Calculations on Sr₄TeS₃ [No. 221] with MACE-MPA-0 (machine-learned potential) yield a conventional cell volume of 244.6 Å³ and a number of formula units Z of 1.

Calculations on ZrVC2 [R-3m] with r²SCAN yield a unit-cell volume (hexagonal axes) of 130.7 Å³ and a number of atoms in the cell of 12.

With rev-vdW-DF2, we obtain for GeSe2 [P-3m1] a unit cell volume of 68.84 Å³ and a number of formula units Z of 1.

With r²SCAN, we obtain for Ti₂Cr₂AlC₃ [No. 194] a unit cell volume (16 atoms) of 175.2 Å³.

With r²SCAN, we obtain for TlBiF₆ [No. 163] a unit cell volume (Z = 2) of 276.3 Å³ and a volume per atom of 17.27 Å³.

Calculations on CaCeY₇Mn₇O₂₄ [No. 1] with r2SCANh yield a volume of the unit cell (40 atoms) of 461.2 Å³.

With r²SCAN, we obtain for ordered Si₀.₅Ge₀.₅ [No. 58] a volume of the conventional unit cell (8 atoms) of 170.4 Å³.

Calculations on Ni(OH)F [R3m] with r2SCAN+U+rVV10 yield a volume of the unit cell (hexagonal axes, Z = 3) of 115.6 Å³ and a volume per atom of 9.630 Å³.

With r2SCAN+D3(BJ), we obtain for HfZrS2Se2 [P2/m] a volume of the unit cell of 143.5 Å³ and a number of formula units Z of 1.

Calculations on YSiB3O8 [P212121] with r²SCAN yield a cell volume V of 493.5 Å³ and a number of formula units Z of 4.

Calculations on Tl₃Cd₂SnF₉ [No. 164] with r²SCAN yield a unit cell volume (15 atoms) of 273.9 Å³ and a volume per atom of 18.26 Å³.

With GGA-PBEsol, we obtain for AgNi₃Al₄ [No. 123] a conventional cell volume (Z = 1) of 102.3 Å³.

With LDA, we obtain for SrRhIrGe2 [I-4m2] a cell volume of 180.8 Å³ and a number of formula units Z of 2.

Calculations on RhSn₂ [No. 62] with GGA-PBEsol yield a volume of the unit cell of 237.1 Å³ and a number of atoms in the cell of 12.

With BEEF-vdW, we obtain for Ba₄BiTaO₈ [No. 65] a cell volume (Z = 2) of 513.4 Å³.

Calculations on ZrCu₂Au [No. 225] with MACE-MPA-0 (machine-learned potential) yield a unit cell volume of 252.9 Å³ and a number of formula units Z of 4.

With r²SCAN, we obtain for Mn₂Fe₆GeAs₇ [No. 6] a volume of the conventional unit cell of 232.8 Å³ and a number of formula units Z of 1.

Calculations on MoAl₂ [No. 225] with GGA-PBEsol yield a unit-cell volume of 218.1 Å³, a number of formula units Z of 4 and a volume per atom of 18.17 Å³.

With MACE-MPA-0 (machine-learned potential), we obtain for Nd₂O₂S [No. 164] a volume of the conventional unit cell (5 atoms) of 93.30 Å³ and a volume per atom of 18.66 Å³.

With GGA-PBEsol, we obtain for LaPd₅Sn₂ [No. 139] a volume of the conventional unit cell (Z = 2) of 287.3 Å³.

Calculations on ordered Ba₃Mg₀.₅Zn₀.₅O₄ [No. 155] with LDA yield a unit cell volume (hexagonal axes, 48 atoms) of 856.2 Å³.

With r²SCAN, we obtain for KW₅ReAsTe₇ [No. 1] a cell volume V (Z = 1) of 386.8 Å³.

With r2SCAN+D3(BJ), we obtain for V₂Te₃ [No. 12] a cell volume (Z = 4) of 475.3 Å³.

With r²SCAN, we obtain for YHf₃Pd₁₂ [No. 123] a volume of the conventional unit cell (16 atoms) of 257.4 Å³ and a volume per atom of 16.09 Å³.

With BEEF-vdW, we obtain for Sr₂AgMg [No. 38] a volume of the unit cell of 291.6 Å³ and a number of formula units Z of 2.

With GGA-PBEsol, we obtain for cubic perovskite LaAlO₃ a conventional cell volume (5 atoms) of 53.63 Å³.

Calculations on TiIr₂ [No. 65] with PET-MAD-S 1.6 (machine-learned potential) yield a volume of the conventional unit cell of 174.5 Å³, a number of formula units Z of 4 and a volume per atom of 14.54 Å³.

With r²SCAN, we obtain for Zr₅Bi₃S [No. 193] a unit-cell volume of 398.5 Å³ and a number of formula units Z of 2.

With CHGNet 0.3.0 (machine-learned potential), we obtain for Pt₂Si [No. 139] (remark: doubtful) a conventional cell volume of 94.50 Å³, a number of formula units Z of 2 and a volume per atom of 15.75 Å³.

With GGA-PBEsol, we obtain for Sn₂GeSi₂ [No. 166] a volume of the unit cell (hexagonal axes) of 777.1 Å³, a number of formula units Z of 6 and a volume per atom of 25.90 Å³.

Calculations on AlAsO4 [I41md] with r2SCAN+rVV10 yield a unit cell volume (24 atoms) of 213.8 Å³ and a volume per atom of 8.910 Å³.

With EAM (force field), we obtain for Mo₂Pd₁₀Cu₃Ag [No. 38] a conventional cell volume (32 atoms) of 475.6 Å³.